Calculated properties

r2SCAN gives a substitutional Ge impurity at the S site in epsilon-In2S3 (substituted fraction x = 1/18) a mean distance between the dopant and its 4 nearest neighbours of 2.741 Å and a change in average atomic volume of 3.756 %.